Calculated properties

formula; space group; method; result
In4GaAs5; Imm2; r2SCAN+rVV10; "cell volume 538.4 Å³; number of formula units Z 2"
Ag15CuTa15NbO48; P1; r2SCANh; "unit cell volume 962.4 Å³; number of formula units Z 1; volume per atom 12.03 Å³"